Calculated properties

| Formula | Symmetry | Theory | Result |
|---|---|---|---|
| CaPtZn11 | C2/m, no. 12 | r²SCAN | Pt 5d electron count per atom (filled states) 9.4; barycentre of the filled part of the Pt 5d band referenced to the Fermi energy -3.80 eV; Zn 3d electron count per atom (filled states) 10; barycentre of the filled part of the Zn 3d band referenced to the Fermi energy -7.71 eV |
| CaW3O9 | P21/m, no. 11 | r2SCAN+U | W 5d electron count per atom (filled states) 3.2; barycentre of the filled part of the W 5d band referenced to the Fermi energy -6.45 eV; O 2p electron count per atom (filled states) 4.9; barycentre of the filled part of the O 2p band referenced to the Fermi energy -5.54 eV |
| La3RuGa3Ge2 | P-62m, no. 189 | r²SCAN | Ge 4p electron count per atom (filled states) 2.8; barycentre of the filled part of the Ge 4p band referenced to the Fermi energy -2.06 eV |
| TiPd4Zn3 | Pmma, no. 51 | r²SCAN | Ti 3d electron count per atom (filled states) 2.8; barycentre of the filled part of the Ti 3d band referenced to the Fermi energy -2.41 eV; Pd 4d electron count per atom (filled states) 9.4; barycentre of the filled part of the Pd 4d band referenced to the Fermi energy -3.55 eV; Zn 3d electron count per atom (filled states) 10; barycentre of the filled part of the Zn 3d band referenced to the Fermi energy -7.46 eV |
| LaIBr2 | Cmcm | r2SCAN+rVV10 | La 5d electron count per atom (filled states) 1.7; La 4f electron count per atom (filled states) 0.2; DOS-weighted average of E − E_VBM over occupied La 4f states -1.63 eV; I 5p electron count per atom (filled states) 5.3; DOS-weighted average of E − E_VBM over occupied I 5p states -1.25 eV; Br 4p electron count per atom (filled states) 5.3 |
| Sr2AuSi | P21/m, no. 11 | r²SCAN | Au 5d electron count per atom (filled states) 9.7; barycentre of the filled part of the Au 5d band referenced to the Fermi energy -4.97 eV; Si 3p electron count per atom (filled states) 4.0; barycentre of the filled part of the Si 3p band referenced to the Fermi energy -1.89 eV |
| HoAlGe | Cmcm | r²SCAN | Ho 5d electron count per atom (filled states) 2.3; barycentre of the filled part of the Ho 5d band referenced to the Fermi energy -2.49 eV; Al 3p electron count per atom (filled states) 2.0; barycentre of the filled part of the Al 3p band referenced to the Fermi energy -4.00 eV; Ge 4s electron count per atom (filled states) 1.3; barycentre of the filled part of the Ge 4s band referenced to the Fermi energy -8.82 eV |
| Cs2Tl3Cl5 | C2/m, no. 12 | r2SCAN+rVV10 | Cs 5p electron count per atom (filled states) 6.0; DOS-weighted average of E − E_VBM over occupied Cs 5p states -6.87 eV; Tl 6s electron count per atom (filled states) 1.9; DOS-weighted average of E − E_VBM over occupied Tl 6s states -3.31 eV; Tl 6p electron count per atom (filled states) 0.8; Cl 3p electron count per atom (filled states) 5.6 |